Compound & Space group & System & Method & Remark & Structural relaxation energy after a defect of charge -1 captures a hole [eV] & Emission linewidth at room temperature for hole capture by the -1 charge state [eV] \\
\hline
orthorhombic Hg₂GeO₄ & Fddd, no. 70 & Hg_Ge & r2SCAN+rVV10 with HSE06 band edges & further charges may be stable & 0.27 & 0.28 \\